DFT results

r2SCAN+rVV10 predicts that Hg2GeBi4 (space group P3m1, trigonal) has a unit cell volume of 2185 Å³ and a number of formula units Z of 10.
GAM gives CaCuAl6 (space group P4/mmm, tetragonal) a unit-cell volume of 142.6 Å³, a number of atoms in the cell of 8 and a volume per atom of 17.82 Å³.
DFT-LDA predicts that Zn2GeSiN4 (space group P2_1, monoclinic) has a volume of the conventional unit cell of 167.7 Å³ and a number of atoms in the cell of 16.
r2SCAN meta-GGA predicts that CoMn4O4(PO4) (space group I-4m2, tetragonal) has a unit cell volume of 303.5 Å³ and a number of atoms in the cell of 28.
r2SCAN meta-GGA predicts that Hf3ScP4 (space group P3m1) has a volume of the conventional unit cell of 145.3 Å³ and a number of formula units Z of 1.
r2SCAN meta-GGA predicts that MgZrZn (space group P4/nmm, tetragonal) has a unit-cell volume of 116.9 Å³ and a number of formula units Z of 2.
rev-vdW-DF2 gives ScInN2 (space group R-3m, rhombohedral) a unit cell volume (hexagonal axes) of 146.4 Å³ and a number of formula units Z of 3.
AM05 predicts that PtSiS (space group Pca2_1, orthorhombic) has a cell volume V (12 atoms) of 192.6 Å³.
r2SCAN+rVV10 predicts that La8CSe4S3 (space group R-3m, rhombohedral) has a volume of the unit cell (hexagonal axes, 48 atoms) of 1259 Å³ and a volume per atom of 26.23 Å³.
r2SCAN meta-GGA gives Pb2CuIn3S7 (space group Cm, monoclinic) a unit cell volume of 582.1 Å³, a number of atoms in the cell of 26 and a volume per atom of 22.39 Å³.
LAK gives CsNaPb2F6 (space group R3) a unit cell volume (hexagonal axes) of 580.3 Å³, a number of formula units Z of 3 and a volume per atom of 19.34 Å³.
r2SCAN meta-GGA predicts that Al2GaBAs4 (space group Pmm2, orthorhombic) has a unit-cell volume (8 atoms) of 163.1 Å³.
r2SCANh gives YGa (space group Cmcm, orthorhombic) a conventional cell volume of 191.4 Å³, a number of atoms in the cell of 8 and a volume per atom of 23.92 Å³.
r2SCAN+rVV10 predicts that K6InSb3 (space group P1, triclinic) has a cell volume of 801.8 Å³, a number of atoms in the cell of 20 and a volume per atom of 40.09 Å³.
MS1 predicts that LiLuNiGe (space group F-43m) has a conventional cell volume (16 atoms) of 231.4 Å³.
DFT (PBEsol) gives Sr3GeS (space group P3m1, trigonal) a conventional cell volume of 170.1 Å³, a number of atoms in the cell of 5 and a volume per atom of 34.02 Å³.
r2SCAN meta-GGA gives PrRuSi2 (space group P2_1/m, monoclinic) a volume of the conventional unit cell of 149.6 Å³ and a number of atoms in the cell of 8.
r2SCAN meta-GGA predicts that La5Au (space group P4/mmm, tetragonal) has a volume of the conventional unit cell of 199.8 Å³ and a number of formula units Z of 1.
HSE06 hybrid DFT predicts that ScIrNiIn (space group F-43m, cubic) has a cell volume V of 256.0 Å³ and a number of formula units Z of 4.
MACE-MPA-0 (machine-learned potential) predicts that Mg3ZnO4 (space group I4/mmm, tetragonal) has a volume of the conventional unit cell of 156.3 Å³ and a number of formula units Z of 2.
r2SCAN meta-GGA predicts that CaRhIn (space group Pnma, orthorhombic) has a unit cell volume (12 atoms) of 261.7 Å³.
DFT (PBEsol) gives Hg2SeTe (space group Cm, monoclinic) a volume of the unit cell of 253.4 Å³ and a number of formula units Z of 2.
DFT (PBEsol) gives copper gallium diselenide (space group P4/mmm, tetragonal) a unit cell volume of 71.62 Å³, a number of atoms in the cell of 4 and a volume per atom of 17.91 Å³.
rev-vdW-DF2 predicts that cubic calcium fluoride has a unit cell volume (Z = 4) of 162.5 Å³.